Simulation summary

- Ba₃RuO₇ [P4/mbm]: r²SCAN Ba 5d partial density of states at the Fermi level per eV per Ba atom 0.033, Ru 4d partial density of states at the Fermi level per eV per Ru atom 0.26, O 2p partial density of states at the Fermi level per eV per O atom 0.21
- Sr₂Pt₂Sn [C2/c]: r²SCAN Sr 4d partial density of states at the Fermi level per eV per Sr atom 0.40, Pt 5d partial density of states at the Fermi level per eV per Pt atom 0.31, Sn 5s partial density of states at the Fermi level per eV per Sn atom 0.032, Sn 5p partial density of states at the Fermi level per eV per Sn atom 0.73
- Cs₂HgGaI₃ [Immm]: r²SCAN+rVV10 Hg 5d partial density of states at the Fermi level per eV per Hg atom 0.002, Ga 4s partial density of states at the Fermi level per eV per Ga atom 0.029, Ga 4p partial density of states at the Fermi level per eV per Ga atom 0.040, I 5p partial density of states at the Fermi level per eV per I atom 0.004
- MgAu₆Zn₆ [P6/mmm]: r²SCAN Au 5d partial density of states at the Fermi level per eV per Au atom 0.055, Zn 3d partial density of states at the Fermi level per eV per Zn atom 0.007
- Sc₂Zn₁₅In₂ [R-3m]: r²SCAN Sc 3d partial density of states at the Fermi level per eV per Sc atom 0.78, Zn 3d partial density of states at the Fermi level per eV per Zn atom 0.006, In 5s partial density of states at the Fermi level per eV per In atom 0.035, In 5p partial density of states at the Fermi level per eV per In atom 0.17
- Ba₃ZnGa₂ [Cmmm]: r²SCAN Ba 5d partial density of states at the Fermi level per eV per Ba atom 0.62, Zn 3d partial density of states at the Fermi level per eV per Zn atom 0.004, Ga 4s partial density of states at the Fermi level per eV per Ga atom 0.041, Ga 4p partial density of states at the Fermi level per eV per Ga atom 0.97
- La2Mg2Rh4B [I4/mmm]: r²SCAN La 5d partial density of states at the Fermi level per eV per La atom 0.39, La 4f partial density of states at the Fermi level per eV per La atom 0.056, Rh 4d partial density of states at the Fermi level per eV per Rh atom 0.42, B 2p partial density of states at the Fermi level per eV per B atom 0.77
- Sc2Pd5In [Pbam]: r²SCAN Sc 3d partial density of states at the Fermi level per eV per Sc atom 0.51, Pd 4d partial density of states at the Fermi level per eV per Pd atom 0.34, In 5s partial density of states at the Fermi level per eV per In atom 0.18, In 5p partial density of states at the Fermi level per eV per In atom 0.75
- Ta₃B₂S [P6₃/mmc]: r²SCAN Ta 5d partial density of states at the Fermi level per eV per Ta atom 0.39, B 2p partial density of states at the Fermi level per eV per B atom 0.073, S 3p partial density of states at the Fermi level per eV per S atom 0.072
- Ni3IrCu2 [Fddd]: r²SCAN Ni 3d partial density of states at the Fermi level per eV per Ni atom 1.10, Ir 5d partial density of states at the Fermi level per eV per Ir atom 0.90, Cu 3d partial density of states at the Fermi level per eV per Cu atom 0.21
- Ba4Cd3Tl [I4/mmm]: r²SCAN Ba 5d partial density of states at the Fermi level per eV per Ba atom 0.77, Cd 4d partial density of states at the Fermi level per eV per Cd atom 0.006, Tl 6s partial density of states at the Fermi level per eV per Tl atom 0.039, Tl 6p partial density of states at the Fermi level per eV per Tl atom 1.28
- ZrRhGe [Pnma]: r²SCAN Zr 4d partial density of states at the Fermi level per eV per Zr atom 0.87, Rh 4d partial density of states at the Fermi level per eV per Rh atom 0.62, Ge 4s partial density of states at the Fermi level per eV per Ge atom 0.012, Ge 4p partial density of states at the Fermi level per eV per Ge atom 0.26